First-principles data

Q: What does PET-OMat-S (machine-learned potential) give for intermetallic Y2InCu3 [P4mm]?
A: The E_form is -0.21 eV atom⁻¹.

Q: What does DFT-r2SCAN give for C4HgN4S4Zn [I-4]?
A: The E_form is 0.09 eV atom⁻¹.

Task: estimate the r²SCAN+U result for Sr2YCu2NiO7 [Ima2].
Answer: E_form -2.16 eV atom⁻¹

Task: estimate the HSEsol result for palmierite-type Ba3Nb2O8 [R-3m].
Answer: E_form -3.05 eV atom⁻¹

Q: What does r²SCAN+U give for SrLa2CoO6 (strontium lanthanum cobalt oxide) [C2/m]?
A: The E_form is -2.74 eV atom⁻¹.

Task: estimate the r²SCAN+rVV10 result for Rb2MnVS4 [Fddd].
Answer: E_form -1.29 eV atom⁻¹

Task: estimate the BLYP result for CaMgSbH [P-6m2] (remark: doubtful: it includes the strain energy of another functional's geometry).
Answer: E_form -0.58 eV atom⁻¹

Task: estimate the DFT-r2SCAN result for Sc2Ru5B2Sb [P4/mbm].
Answer: E_form -0.60 eV atom⁻¹

Task: estimate the r²SCAN+rVV10 result for SbSn2Te [I41/amd].
Answer: E_form -0.12 eV atom⁻¹

Q: What does DFT-r2SCAN give for As4Bi5Se [Immm]?
A: The E_form is -0.03 eV atom⁻¹.

Task: estimate the DFT-r2SCAN result for intermetallic Ba2Rh2Cu [Immm].
Answer: E_form -0.14 eV atom⁻¹

Task: estimate the DFT-r2SCAN result for In5GaAs6 (indium gallium arsenide) [P31m].
Answer: E_form -0.39 eV atom⁻¹

Q: What does DFT (LDA) give for V5Cu [P4/mmm] (remark: doubtful: it includes the strain energy of another functional's geometry)?
A: The E_form is 0.08 eV atom⁻¹.

Task: estimate the DFT-r2SCAN result for SSeW [P3m1] (remark: doubtful: it includes the strain energy of another functional's geometry).
Answer: E_form -0.76 eV atom⁻¹

Q: What does r²SCAN+U give for CoMgO6Si2 [C2/c]?
A: The E_form is -2.76 eV atom⁻¹.

Q: What does DFT-PBEsol give for C6CoCu3N6 [P-31m]?
A: The E_form is 0.35 eV atom⁻¹.

Task: estimate the r²SCAN+D4 result for I2O2W [I4/m].
Answer: E_form -1.29 eV atom⁻¹

Task: estimate the DFT-r2SCAN result for HfNiP (hafnium nickel phosphide) [P-6m2].
Answer: E_form -1.16 eV atom⁻¹

Q: What does rMS-RPBEl give for Sr2HfFeO6 (strontium hafnium iron oxide) [Fm-3m]?
A: The E_form is -2.50 eV atom⁻¹.

Task: estimate the DFT-r2SCAN result for VMn4FeC2 [P-1].
Answer: E_form -0.01 eV atom⁻¹

Q: What does DFT (LDA) give for KRb5Br6 (potassium rubidium bromide) [Cm]?
A: The E_form is -2.09 eV atom⁻¹.

Q: What does DFT (LDA) give for Sc2GaN3 (scandium gallium nitride) [Cmcm] (remark: doubtful: it includes the strain energy of another functional's geometry)?
A: The E_form is -1.60 eV atom⁻¹.

Task: estimate the DFT-PBEsol result for AlO4P [I-4].
Answer: E_form -2.70 eV atom⁻¹
Experiment gives AlO4P (berlinite, P3121) a formation enthalpy of -1733.9 kJ/mol (single crystal, 298 K).

Task: estimate the DFT-r2SCAN result for intermetallic Co2Pt4CuAu [P4mm].
Answer: E_form -0.10 eV atom⁻¹

Q: What does r²SCAN+rVV10 give for AgSe6Cl2 [P-1]?
A: The E_form is -0.20 eV atom⁻¹.

Q: What does DFT-r2SCAN give for Mg6Rh5Sn [Immm]?
A: The E_form is -0.48 eV atom⁻¹.

Q: What does optB88-vdW give for intermetallic Mg4IrAgSn2 [P-6m2] (remark: doubtful: it includes the strain energy of another functional's geometry)?
A: The E_form is -0.15 eV atom⁻¹.

Task: estimate the DFT-HSE06 result for Li2O (lithium oxide) [Fm-3m].
Answer: E_form -1.89 eV atom⁻¹
In experiments on Li2O (Fm-3m), the formation enthalpy is -142.3 kcal/mol (298 K).

Task: estimate the PET-OMAD-S (machine-learned potential) result for Al2MoC2 (aluminum molybdenum carbide) [P-6m2].
Answer: E_form 0.18 eV atom⁻¹

Q: What does PET-MAD-S 1.6 (machine-learned potential) give for Al3As2InSb2 [P3m1]?
A: The E_form is -0.34 eV atom⁻¹.

Task: estimate the r²SCAN+rVV10 result for S2Te2VW [P3m1].
Answer: E_form -0.60 eV atom⁻¹

Q: What does r²SCANh give for Ca2Ta2O7 (calcium tantalum oxide) [C2]?
A: The E_form is -3.33 eV atom⁻¹.